DFT results

Compound; Space group; Functional; Result
cubic HgY; #221; vdW-DF-cx; unit cell volume (2 atoms) 48.40 Å³
tetragonal Mn₄SrBaAs₄; #123; DFT (r2SCAN); "unit cell volume 226.0 Å³; number of formula units Z 1"
cubic FeBiSrBaO₆; #216; r2SCAN+U; unit cell volume (40 atoms) 549.6 Å³
cubic Pa₃Sb; #221; DFT (PBE); unit cell volume (4 atoms) 97.72 Å³
CaPdAu; Imma; DFT (PBEsol); unit cell volume (Z = 4) 232.7 Å³
zinc-blende CdS; F-43m; PET-OMat-S (machine-learned potential); "unit cell volume (8 atoms) 209.1 Å³; volume per atom 26.14 Å³"
orthorhombic AuMgRbTe₂; #67; DFT (PBEsol); unit cell volume (20 atoms) 658.0 Å³
monoclinic Zn₂Ni₄Lu₂La; #12; DFT (r2SCAN); "unit cell volume (18 atoms) 315.1 Å³; volume per atom 17.50 Å³"